{"formula": "Sr2TiReO6", "sg": "Fm-3m", "xc": "DFT (r2SCAN)", "net magnetic moment per formula unit [μB]": 0.00}
{"formula": "SbNi7O12", "sg": "Cm", "xc": "DFT (r2SCAN)", "remark": "another spin order may be lower", "net magnetic moment per formula unit [μB]": 8.26}
{"formula": "Na3MnV3S8", "sg": "R-3m", "xc": "DFT (r2SCAN)", "net magnetic moment per formula unit [μB]": 9.0}
{"formula": "Rb2LiYbF6", "sg": "Fm-3m", "xc": "DFT (r2SCAN)", "net magnetic moment per formula unit [μB]": 1.0}
{"formula": "Co2AgNi2Al5", "sg": "Amm2", "xc": "DFT (r2SCAN)", "remark": "another spin order may be lower", "net magnetic moment per formula unit [μB]": 1.46}
{"formula": "YNi47Cu16", "sg": "I4/mmm", "xc": "DFT (r2SCAN)", "remark": "the magnetic order is undecided", "net magnetic moment per formula unit [μB]": 25.22}
{"formula": "KTlSc3Te6", "sg": "C2", "xc": "DFT-PBEsol", "net magnetic moment per formula unit [μB]": 0.00}
{"formula": "MgMnB2O5", "sg": "P-1", "xc": "r2SCAN+U", "net magnetic moment per formula unit [μB]": 0.00}
{"formula": "LaFeGe", "sg": "I4_1md", "xc": "DFT-PBEsol", "remark": "not the ground state", "net magnetic moment per formula unit [μB]": 1.69}
{"formula": "Sc4Zn3Sn", "sg": "R-3m", "xc": "DFT (r2SCAN)", "net magnetic moment per formula unit [μB]": 0.00}
{"formula": "cesium chromium trichloride", "sg": "Pm-3m", "xc": "r2SCAN+rVV10", "net magnetic moment per formula unit [μB]": 4.0}
{"formula": "LiInAl4S8", "sg": "F-43m", "xc": "DFT (r2SCAN)", "net magnetic moment per formula unit [μB]": 0.00}
{"formula": "Sr5Ca4MgTe10", "sg": "R-3m", "xc": "DFT (r2SCAN)", "net magnetic moment per formula unit [μB]": 0.00}
{"formula": "Ba5Sb2O2", "sg": "P4/mmm", "xc": "r2SCAN+rVV10", "net magnetic moment per formula unit [μB]": 0.00}
{"formula": "half-Heusler TiNiGe", "sg": "F-43m", "xc": "DFT (r2SCAN)", "net magnetic moment per formula unit [μB]": 0.00}
{"formula": "Co2Al5", "sg": "P6_3/mmc", "xc": "rev-vdW-DF2", "net magnetic moment per formula unit [μB]": 0.00}